Computed values

Crystal, Symmetry, Method, O K-edge linear dichroism [Mb], Bethe-Salpeter exciton binding energy Eb of the first O 1s absorption peak [eV]
Ba3(AsO4)2, R-3m, BSE on r2SCAN, 2.03, 2.3